Computed values

NbTaTi2 in P4/mmm by r²SCAN → formation energy per atom 0.10 eV/atom
AuBi3O6 in P2/m by LAK (remark: doubtful: it includes the strain energy of another functional's geometry) → formation energy per atom -1.09 eV/atom
Al4CaGe2Hg in R-3m by r²SCAN → formation energy per atom -0.23 eV/atom
BaIr2AsP in I4mm by r²SCAN → formation energy per atom -0.88 eV/atom
orthorhombic CMo2 by optB88-vdW → formation energy per atom -0.15 eV/atom; vs lab value: formation enthalpy = -52.3 kJ/mol (orthorhombic, 298 K)
LaO6Sr2Ta in R-3 by DFT-LDA → formation energy per atom -3.47 eV/atom
Ge4Mn6SiSn in P6/mmm by MACE-MPA-0 (machine-learned potential) → formation energy per atom -0.11 eV/atom
MgBi2F8 in C2/m by r2SCAN+D3(BJ) → formation energy per atom -2.94 eV/atom
GeNiO3 in R-3 by r2SCAN+U → formation energy per atom -1.66 eV/atom
LuO6Sc3 in P3m1 by DFT-LDA (remark: doubtful: it includes the strain energy of another functional's geometry) → formation energy per atom -3.82 eV/atom
ClI3Ni2 in C2/m by r2SCAN+U+rVV10 → formation energy per atom -0.44 eV/atom
CGePb in I41md by r²SCAN (remark: doubtful: it includes the strain energy of another functional's geometry) → formation energy per atom 0.93 eV/atom
La6S5Sb in C2/m by r2SCAN+rVV10 → formation energy per atom -2.27 eV/atom
As2CdRb2Yb in P-4m2 by r2SCAN+rVV10 → formation energy per atom -0.85 eV/atom
AlFHfO3 in Pc by r²SCAN → formation energy per atom -3.57 eV/atom
Cs3AgS2 in R-3c by r2SCAN+rVV10 → formation energy per atom -1.06 eV/atom